Computed values

With r²SCAN+U, we obtain for the neutral La vacancy (V(La)) in monazite lanthanum chromate(V) (La-rich) a change of net moment of -3 μB.
Calculations on a neutral Ta self-interstitial (Ta(i)) in Ba3Sc2TaO9 in No. 164 (30-atom cell) with HSE06 yield a density of states within about 0.4 eV of the Fermi level of 0.056 states/eV per atom.